CdZnO2 (P3m1) was studied in revPBE, where its cell volume V equals 58.80 Å³ and its number of atoms in the cell equals 4.
Within r²SCAN+rVV10, Al1 Cu1 S2 (P-3m1) is found to have a cell volume of 150.1 Å³ and a number of formula units Z of 2.
Within r2SCAN, Mg3RuO5 (Cc) is found to have a unit-cell volume of 366.5 Å³ and a number of formula units Z of 4.
Within PET-OMat-S (machine-learned potential), NbW3VC5 (P3m1) is found to have a volume of the unit cell (10 atoms) of 105.4 Å³.
Within HSE06, Eu1 I2 (Pnma) is found to have a unit cell volume (12 atoms) of 520.8 Å³ and a volume per atom of 43.40 Å³.
Within r2SCAN, Cl6 K1 Re1 (Fm-3m) is found to have a cell volume V of 1277 Å³ and a number of formula units Z of 4.
Within r2SCAN, Cu1 Ge3 Mg1 N5 (P2<sub>1</sub>) is found to have a conventional cell volume (Z = 4) of 456.0 Å³.
Within PBEsol, Ag1 Au1 Pd3 Sn1 (Pm) is found to have a cell volume V of 96.69 Å³ and a number of formula units Z of 1.
Within SevenNet-l3i5+D3(BJ) (machine-learned potential), Li1 Na1 O1 (F-43m) is found to have a unit-cell volume (Z = 4) of 133.6 Å³ and a volume per atom of 11.13 Å³.
As5 P1 V6 (P-62m) was studied in SevenNet-0 (machine-learned potential), where its unit cell volume equals 180.1 Å³ and its number of formula units Z equals 1.
Within MACE-MPA-0 (machine-learned potential), Hf2 N1 Ta1 (Cmmm) is found to have a cell volume V (Z = 2) of 129.6 Å³.
Ag5 Ti3 (Amm2) was studied in SCAN+rVV10, where its unit-cell volume (16 atoms) equals 267.6 Å³ and its volume per atom equals 16.73 Å³.